Q: What does DFT-r2SCAN give for the (100) surface of CaSnN2 in Pna21?
A: The valence band maximum below the vacuum level is 3.88 eV.

Q: What does DFT-HSE06 give for the (100) surface of K2InCl5·H2O in Pnma (ending in Cl over O, from the bulk band edges)?
A: The valence band maximum below the vacuum level is 8.52 eV.

Q: What does DFT-r2SCAN give for a CaSi$_{10}$N$_{14}$(11-20) slab in P3m1?
A: The valence band maximum below the vacuum level is 5.74 eV.

Task: estimate the DFT-HSE06 result for an Y$_{3}$CuSiS$_{7}$(11-20) slab in P6$_{3}$ (outermost layer Y (out of YS), subsurface Y, S (out of YS) and S, from the bulk band edges).
Answer: valence band maximum below the vacuum level 4.70 eV

Task: estimate the DFT-r2SCAN result for the (100) surface of rock-salt CaO in Fm-3m.
Answer: valence band maximum below the vacuum level 4.26 eV

Task: estimate the DFT-HSE06 result for a BaCuScS$_{3}$(011) slab in Cmcm (outermost layer Cu, subsurface 2 S, from the bulk band edges).
Answer: valence band maximum below the vacuum level 5.65 eV

Q: What does DFT-r2SCAN give for an ordered BeSe$_{0.5}$S$_{0.5}$(11-20) slab in R3m?
A: The valence band maximum below the vacuum level is 6.35 eV.

Task: estimate the DFT-PBEsol result for a (010)-oriented film of Al$_{2}$Si$_{2}$O$_{7}$ (with a thickness of about 12 Å, orientation given in the ordered crystal's own axes).
Answer: valence band maximum below the vacuum level 7.55 eV

Q: What does DFT-HSE06 give for a Ba$_{3}$Ga$_{4}$O$_{9}$(001) slab in P-1 (outermost layer Ga, subsurface 3 O, Ba and BaGaO, from the bulk band edges)?
A: The valence band maximum below the vacuum level is 6.46 eV.

Task: estimate the DFT-r2SCAN result for the (10-14) surface of NaNbN2 in R-3m.
Answer: valence band maximum below the vacuum level 4.15 eV

Q: What does r2SCAN+rVV10 give for a K$_{6}$Na$_{3}$AlSb$_{4}$(0001) slab in P6$_{3}$/mmc (outermost layer a half-occupied layer of K, subsurface Na$_{3}$AlSb$_{3}$, from the bulk band edges)?
A: The valence band maximum below the vacuum level is 2.70 eV.

Q: What does DFT-HSE06 give for the (111) surface of FeSi-type RuSi in P213 (ending in half a plane of Ru over Si, from the bulk band edges)?
A: The valence band maximum below the vacuum level is 5.01 eV.

Task: estimate the r2SCAN+rVV10 result for a HgGa$_{4}$Sb$_{4}$Te(0001) slab in R3m (outermost layer a half-occupied layer of Hg, subsurface Sb, from the bulk band edges).
Answer: valence band maximum below the vacuum level 4.54 eV

Q: What does DFT-HSE06 give for a GaAlO$_{3}$(010) slab in Pna2$_{1}$ (outermost layer 2 O, subsurface Ga, from the bulk band edges)?
A: The valence band maximum below the vacuum level is 9.11 eV.

Q: What does DFT-HSE06 give for the (100) surface of MgZn2SSe2 in I-4m2 (9.9 Å film)?
A: The valence band maximum below the vacuum level is 6.55 eV.

Task: estimate the DFT-HSE06 result for an InGa$_{2}$Al$_{3}$P$_{6}$(100) slab in C2 (t$_{film}$ = 5.9 Å).
Answer: valence band maximum below the vacuum level 6.10 eV

Task: estimate the DFT-HSE06 result for the (0001) surface of Ag2Bi2Al2S3Cl8 in P-62c (ending in Cl over Al, from the bulk band edges).
Answer: valence band maximum below the vacuum level 7.40 eV

Q: What does DFT-HSE06 give for a half-Heusler ThNiSn(100) slab (outermost layer a half-occupied layer of Ni, subsurface ThSn, from the bulk band edges)?
A: The valence band maximum below the vacuum level is 4.22 eV.

Task: estimate the HSE12s+SOC result for a CdZn$_{2}$Se$_{3}$(10-10) slab in P31m (t$_{film}$ = 18.4 Å).
Answer: valence band maximum below the vacuum level 6.19 eV

Task: estimate the DFT-HSE06 result for a Sr$_{2}$CoGe$_{2}$O$_{7}$(110) slab in P-42$_{1}$m (outermost layer GeO, subsurface 2 O, from the bulk band edges).
Answer: valence band maximum below the vacuum level 5.77 eV

Q: What does DFT-HSE06 give for the (0001) surface of CaTi4(PO4)6 in R-3 (ending in Ti over 3 O, from the bulk band edges)?
A: The valence band maximum below the vacuum level is 9.80 eV.

Q: What does DFT-HSE06 give for an AgCuHgSiSe$_{4}$(103) slab in I-4 (outermost layer Se, subsurface Si, from the bulk band edges)?
A: The valence band maximum below the vacuum level is 5.80 eV.

Task: estimate the DFT-HSE06 result for a BaBi$_{2}$O$_{6}$(11-20) slab in P-31m (t$_{film}$ = 5.6 Å).
Answer: valence band maximum below the vacuum level 8.27 eV

Task: estimate the DFT-r2SCAN result for the (10-10) surface of Ba7Nb(BO3)6 in R-3 (ending in 2 O over BaB2O, from the bulk band edges).
Answer: valence band maximum below the vacuum level 2.04 eV